Computed values

Calculations on nickel bismuth oxide (NiBi2O6) in P4_2/mnm with PBEsol+DMFT yield a Sommerfeld coefficient of 53.532 mJ/(mol K²).
Calculations on CsCl-type rhodium aluminide (RhAl) (uniaxially strained by +2% along [110], zero transverse strain) with PBEsol+DMFT yield a Sommerfeld coefficient of 1.274 mJ/(mol K²).
With r2SCAN, we obtain for BiGaTeO6 in P312 a CV at 50 K of 31.5 J/(mol K), a CV at 100 K of 71.1 J/(mol K), a CV at 200 K of 133.2 J/(mol K), a CV at 298 K of 169.2 J/(mol K), a CV at 600 K of 207.0 J/(mol K) and a CV at 1000 K of 217.8 J/(mol K).
Calculations on B2 YZn in Pm-3m with PBEsol yield a mean linear thermal expansivity at room temperature of 12.11 ppm/K, a Grüneisen coefficient at a temperature of 300 K of 1.257, a Cp at room temperature of 50.62 J/(mol K) and an entropy (298.15 K) of 83.98 J/(mol K).
With r2SCAN, we obtain for Hf2IrZn intermetallic in P2_1/m a formation energy relative to the convex hull of 0.0 meV atom⁻¹, an E_coh per atom of 6.02 eV atom⁻¹, a DOS(EF) of 0.43 per eV per atom, a γ_band of 4.04 mJ/(mol K²), a crystallographic density Dx of 14.02 g/cm3 and a heat of formation with spin-orbit effects included of -0.700 eV atom⁻¹.
Calculations on Sr2InSi in Amm2 with r2SCAN yield a formation energy relative to the convex hull of 21 meV atom⁻¹, an E_coh per atom of 3.20 eV atom⁻¹, a DOS(EF) of 0.30 per eV per atom, a γ_band of 2.80 mJ/(mol K²) and a crystallographic density Dx of 4.12 g/cm3.
Calculations on ordered Sc0.5Al0.5N in R-3m with PET-OMAD-S (machine-learned potential) yield a lowest zone-center optical phonon frequency (negative if imaginary) of 161.9 cm-1, a mean linear thermal expansivity at room temperature of 8.016 ppm/K, a linear thermal expansion coefficient perpendicular to the c axis at room temperature of 9.113 ppm/K, a linear thermal expansion coefficient parallel to the c axis at room temperature of 5.823 ppm/K, a Grüneisen coefficient at a temperature of 300 K of 1.750 and a Cp at room temperature of 36.28 J/(mol K).
With r2SCAN+rVV10, we obtain for ordered Mg0.25Hg0.75Se in I-42m a CV at 50 K of 23.8 J/(mol K), a CV at 100 K of 37.2 J/(mol K), a CV at 200 K of 45.6 J/(mol K), a CV at 298 K of 47.8 J/(mol K), a CV at 600 K of 49.4 J/(mol K) and a CV at 1000 K of 49.6 J/(mol K).
Calculations on HfSi in Fm-3m with r2SCAN yield a mean linear thermal expansivity at room temperature of 7.032 ppm/K, a Grüneisen coefficient at a temperature of 300 K of 1.347, a Cp at room temperature of 45.12 J/(mol K) and an entropy (298.15 K) of 58.14 J/(mol K).
Calculations on NaPbIn2I6 in R3 with r2SCAN+rVV10 yield a formation energy relative to the convex hull of 81 meV atom⁻¹, an E_coh per atom of 2.54 eV atom⁻¹, a DOS(EF) of 0.33 per eV per atom, a γ_band of 7.7 mJ/(mol K²), a crystallographic density Dx of 5.00 g/cm3 and a heat of formation with spin-orbit effects included of -0.683 eV atom⁻¹.
With r2SCAN+rVV10, we obtain for Sr6As3O2 in I4/mmm a formation energy relative to the convex hull of 72 meV atom⁻¹, an E_coh per atom of 4.33 eV atom⁻¹, a DOS(EF) of 0.50 per eV per atom, a γ_band of 13.0 mJ/(mol K²) and a crystallographic density Dx of 4.42 g/cm3.
With r2SCAN+rVV10, we obtain for yttrium silver indium sulfide (Y3Ag4InS8) in R-3m a phonon entropy Sph(50 K) of 114 J/(mol K), a phonon entropy Sph(100 K) of 258 J/(mol K), a phonon entropy Sph(200 K) of 477 J/(mol K), a phonon entropy Sph(298 K) of 622 J/(mol K), a phonon entropy Sph(600 K) of 893 J/(mol K) and a phonon entropy Sph(1000 K) of 1094 J/(mol K).
Calculations on Y5Sc2 in C2/c with r2SCAN yield a formation energy relative to the convex hull of 30 meV atom⁻¹, an E_coh per atom of 4.06 eV atom⁻¹, a DOS(EF) of 0.89 per eV per atom, a γ_band of 14.70 mJ/(mol K²) and a crystallographic density Dx of 4.07 g/cm3.
With r2SCAN, we obtain for yttrium germanide (Y3Ge) in P4_2/n a formation energy relative to the convex hull of 46 meV atom⁻¹, an E_coh per atom of 4.63 eV atom⁻¹, a DOS(EF) of 0.78 per eV per atom, a γ_band of 7.36 mJ/(mol K²) and a crystallographic density Dx of 5.08 g/cm3.
Calculations on AgIn2 with Cu on 2 of 8 Ag sites and Sn on 2 of 16 In sites with r2SCAN yield a relative volume of formation of -4.83 %, a formation energy (E_form) of -0.0312 eV/atom and an energy above the convex hull of competing phases of 0.0102 eV/atom.
Calculations on silver zinc aluminum sulfide (Ag2ZnAlS4) in I-4 with r2SCAN yield a formation energy relative to the convex hull of 76 meV atom⁻¹, an E_coh per atom of 3.48 eV atom⁻¹, a DOS(EF) of 0.79 per eV per atom, a γ_band of 14.80 mJ/(mol K²) and a crystallographic density Dx of 4.28 g/cm3.
With r2SCAN, we obtain for Y5Al intermetallic in C2/m a formation energy relative to the convex hull of 51 meV atom⁻¹, an E_coh per atom of 4.15 eV atom⁻¹, a DOS(EF) of 0.96 per eV per atom, a γ_band of 13.62 mJ/(mol K²) and a crystallographic density Dx of 4.30 g/cm3.
Calculations on TiNiBe4 in F-43m with r2SCAN yield a formation energy relative to the convex hull of 86 meV atom⁻¹, an E_coh per atom of 4.35 eV atom⁻¹, a DOS(EF) of 0.07 per eV per atom, a γ_band of 1.02 mJ/(mol K²) and a crystallographic density Dx of 4.10 g/cm3.
Calculations on Mn5Fe5Si2C2 in Cmcm with r2SCAN yield a formation energy relative to the convex hull of 38 meV atom⁻¹, an E_coh per atom of 4.71 eV atom⁻¹, a DOS(EF) of 0.46 per eV per atom, a γ_band of 15.3 mJ/(mol K²) and a crystallographic density Dx of 6.85 g/cm3.
With a learned potential, harmonic, at constant volume, without any electrons' part, on a structure that the potential relaxed and DFT didn't, we obtain for Y5Ga2Pb13 intermetallic in P4/mmm (element: Y) a constant-volume heat capacity CV at 298 K (MLIP, harmonic approximation) of 492 J/(mol K).
Calculations on FeVMoO7 in P-1 with r2SCAN+U yield a phonon entropy Sph(50 K) of 19 J/(mol K), a phonon entropy Sph(100 K) of 59 J/(mol K), a phonon entropy Sph(200 K) of 140 J/(mol K), a phonon entropy Sph(298 K) of 206 J/(mol K), a phonon entropy Sph(600 K) of 350 J/(mol K) and a phonon entropy Sph(1000 K) of 470 J/(mol K).
With r2SCAN, we obtain for cerium nickel boride (CeNi12B6) in Cmc2_1 a formation energy relative to the convex hull of 0.0 meV atom⁻¹, an E_coh per atom of 5.50 eV atom⁻¹, a DOS(EF) of 0.54 per eV per atom, a γ_band of 24.3 mJ/(mol K²) and a crystallographic density Dx of 7.90 g/cm3.
With r2SCAN, we obtain for Ti3Pd3GeSi2 in P-62m a formation energy relative to the convex hull of 43 meV atom⁻¹, an E_coh per atom of 5.18 eV atom⁻¹, a DOS(EF) of 0.53 per eV per atom, a γ_band of 11.25 mJ/(mol K²) and a crystallographic density Dx of 7.24 g/cm3.
Calculations on scandium chromium carbide (ScCr4C4) in I4/m with PBEsol+DMFT yield a Sommerfeld coefficient of 21.708 mJ/(mol K²).